{"formula": "orthorhombic Al2 Au7 Zn2", "sg": "Imm2", "xc": "DFT-r2SCAN", "volume per atom [Å^3/atom]": 16.6}
{"formula": "monoclinic Ge1 Rh2 Tb2", "sg": "C2/c", "xc": "phonons alone in r²SCAN, at 300 K", "electron MFP at 300 K (r²SCAN, incl. SOC correction if any) [nm]": 2.2, "phonon-limited electrical resistivity at 300 K (r2SCAN, including any spin-orbit correction) [μΩ cm]": 98.43}
{"formula": "rhombohedral Ba1 F6 Sn1", "sg": "R-3m", "xc": "r²SCAN+D3(BJ)-ATM", "frequency of the lowest Γ-point optical mode (negative values denote imaginary frequencies) [cm-1]": -58.00, "average electronic part of the relative permittivity": 2.288, "orientationally averaged refractive index in the long-wavelength limit": 1.513, "signed birefringence (nε − nω)": 0.028}
{"formula": "C18H14O2Se2", "sg": "P-1", "case": "at 4 GPa", "xc": "rVV10", "volume per atom [Å^3/atom]": 9.0}
{"formula": "ScHfNb2C4", "sg": "R3m", "xc": "DFT-r2SCAN", "electronic density of states at the Fermi level N(EF) [per eV per atom]": 0.27}
{"formula": "monoclinic Ca1 I2 O6", "sg": "C2/c", "xc": "DFT-r2SCAN", "remark": "doubtful", "hole eff. mass (directional harmonic avg.) [m₀]": 1.833}
{"formula": "tetragonal Au2 Ni1 Ru1", "sg": "P4mm", "xc": "PET-OMat-S (machine-learned potential)", "K0 [GPa]": 168}
{"formula": "ZnIn2Se4", "sg": "P-42m", "xc": "r²SCAN+rVV10", "phonon free energy Fph(50 K) [meV atom⁻¹]": 25, "phonon free energy Fph(100 K) [meV atom⁻¹]": 19, "phonon free energy Fph(200 K) [meV atom⁻¹]": -5, "phonon free energy Fph(298 K) [meV atom⁻¹]": -40, "phonon free energy Fph(600 K) [meV atom⁻¹]": -192, "phonon free energy Fph(1000 K) [meV atom⁻¹]": -453}